First-principles data

r²SCAN run on Sr2NbN3 (C2/c, no. 15) finished: electron effective mass m* = 0.54 m0
r2SCAN+U+rVV10 run on C3H3MnNaO6 (P213) finished: Weiss temperature = -1.7 K
r2SCAN shifted to the HSE06 gap run on Cu2ZnSiTeS3 (Cm, no. 8) finished: long-wavelength index of refraction = 2.67, ε∞ = 7.15, index of refraction at 589 nm = 2.94, Δn (long-wavelength limit) = 0.126, birefringence at 589 nm = 0.196, optical absorption edge at 1 μm⁻¹ (direct transitions only) = 2.15 eV
r2SCAN+SOC run on HgZnS2 (Pmn21) finished: average volume per atom = 22.4 A^3/atom
GGA-PBEsol run on Rh2TiGe (Fm-3m, no. 225) finished: formation energy from the elements = -0.69 eV atom⁻¹
r²SCAN run on Al2MoO4(SeO3)2 (Pnma) finished: nearest-neighbour Se–O distance = 1.68 Å, nearest-neighbour Mo–O distance = 1.70 Å, nearest-neighbour Al–O distance = 1.86 Å
r²SCAN run on LaMg3Al2 (Immm, no. 71) finished: L* (CIELAB colour) = 86, a* value = -3, CIELAB b* = 2, chroma (C*ab) = 3
r2SCAN with HSE06 band edges run on Ba2SrWO6 (C2/m, no. 12), strontium-on-barium antisite, in the growth that favours it most (remark: further charges may be stable) finished: formation energy ΔEf with the Fermi level at the center of the bandgap = 0.12 eV
r2SCAN+rVV10 run on C10H9ClN4S (P-1, no. 2) finished: elastic modulus c44 = 8.9 GPa, elastic modulus c55 = 7.0 GPa, elastic modulus c66 = 6.2 GPa, elastic modulus c14 = 0.4 GPa, elastic modulus c15 = 4.2 GPa, elastic modulus c16 = -3.2 GPa
r²SCAN run on MgGexSi1−xAs2 (x = 0.25) (I-42d, no. 122), random alloy finished: alloy formation energy relative to the end members = 0.4 meV/atom, mixing enthalpy interaction parameter = 0.009 eV per shared site, calculated density = 3.74 g/cc, unit-cell volume increase over the Vegard value = 0.0 %
r²SCAN run on SrHfSi2O7 (Cmcm, no. 63) finished: electron effective mass m* = 0.46 m0
MEAM (force field) run on manganese (Mn) (R-3m, no. 166), (0001)-oriented surface, 9.9 Å film finished: surface energy per unit area = 1.34 J m-2
PBEsol+DMFT run on ReFe4Co4Ni (P4mm, no. 99) finished: theoretical energy band gap = 0.00 eV
HSE run on SrCa2Cu (P4mm, no. 99) finished: theoretical energy band gap = 0.00 eV
r²SCAN run on LaCo2Ge2 (I4/mmm), (001) surface, ending in half a plane of La over Ge finished: out-of-plane displacement of outer lanthanum atoms (positive away from the slab centre) = -0.35 Å
r2SCAN shifted to the HSE06 gap run on TbCu(SO4)(OH)3 (Pnma, no. 62) (remark: 4f levels left out) finished: optical absorption edge at 1 μm⁻¹ (direct transitions only) = 4.85 eV, theoretical absorption threshold measured from the band-gap energy = 0.70 eV, optical absorption edge at 10 μm⁻¹ (direct transitions only) = 5.54 eV, direct-transition absorption coefficient α(589 nm) = 0.00 per μm, ideal solar cell efficiency for a 0.5 μm thick absorber with direct absorption only = 0.0 %
r2SCAN+U run on CdCo(AsO4)(OH) (Pnma, no. 62) finished: u_rms(O) along a at 298 K = 0.107 Å, square root of the b-axis mean-square displacement of O at 298 K = 0.113 Å, square root of the c-axis mean-square displacement (MSD) of O at 298 K = 0.100 Å
r2SCAN+rVV10 run on RbSrBeCl5 (C2/c, no. 15) finished: energy above hull (E_hull) = 85 meV/atom, cohesive energy per atom = 3.93 eV atom⁻¹, calculated density = 2.52 g/cc
r²SCAN run on CaSc4Pt5 (P4/mmm, no. 123) finished: T_lum (film thickness 10 nm) = 49 %, width of the hyperbolic region = 0.00 eV, ⟨ε2^inter⟩ (800–2500 nm) = 29
rev-vdW-DF2 run on Mn2CoNi (Cmmm) finished: N(E) within ~0.4 eV of EF = 1.450 states/eV per atom, spin polarization P close to the Fermi level = 24.95 %, largest atomic spin magnetic moment = 1.017 Bohr magnetons
optB88-vdW run on cubic perovskite calcium titanate finished: theoretical minimum direct band gap = 2.353 eV [measured: CaTiO3 (orthorhombic perovskite, Pnma): smallest direct gap = 3.5 eV (Gamma-Gamma, approximate)]
r2SCAN+U run on Tl3TiF6 (Immm) finished: theoretical energy band gap = 1.21 eV
r²SCAN run on MnNb3O6 (P6322, no. 182) finished: largest site-resolved magnetic moment = 4.11 Bohr magnetons, volume magnetization μ0M = 0.41 T, absolute value of the spin polarization at EF = 66 %, energy gain of the FM state over the most stable alternative spin configuration = 21 meV per magnetic atom
r²SCAN run on Zr3IrAu2Zn3 (P-62m, no. 189) finished: D(EF) = 0.51 per eV per atom